MnCoGa in I4mm by MACE-MPA-0 (machine-learned potential) -> unit cell volume (6 atoms) 75.61 Å³, volume per atom 12.60 Å³
Li1 O4 Sn1 V1 in Imma, #74 by r2SCAN+U+rVV10 -> volume of the conventional unit cell 319.5 Å³, number of formula units Z 4, volume per atom 11.41 Å³